First-principles data

* Ba2TiSe4 (I4/mmm): r2SCAN+rVV10 volume of the unit cell 400.8 Å³, number of atoms in the cell 14
* CaZn3Se3Te (R3m): DFT-r2SCAN volume of the unit cell (hexagonal axes) 649.7 Å³, number of atoms in the cell 24
* CsRb2Sc2AlF12 (P-1): DFT-r2SCAN volume of the unit cell (Z = 2) 619.2 Å³
* Ti₂CaBaO₆ (Amm2): rigid-ion Morse (force field) (remark: doubtful) volume of the unit cell (20 atoms) 242.3 Å³
* CoAl₂ (I4₁/amd): MACE-MPA-0 (machine-learned potential) volume of the unit cell (Z = 4) 168.0 Å³, volume per atom 14.00 Å³
* Nb₃Ta₈ (C2/m): DFT-PBEsol volume of the unit cell 387.7 Å³, number of atoms in the cell 22
* tantalum tetratelluride (TaTe₄) (P4/mcc): DFT (LDA) volume of the unit cell (Z = 2) 281.0 Å³, volume per atom 28.10 Å³
* ZnGa2 (P4/mmm): PET-MAD-S 1.6 (machine-learned potential) volume of the unit cell (Z = 1) 51.35 Å³